With r2SCAN meta-GGA, we obtain for CaY3S4 (space group I4/mmm) an energy above the convex hull of 12 meV atom⁻¹, a cohesive energy (E_coh) of 5.59 eV per atom, a density of states at the Fermi level of 0.35 per eV per atom, a γ_bare of 6.56 mJ/(mol K²) and a density ρ of 4.22 g cm⁻³.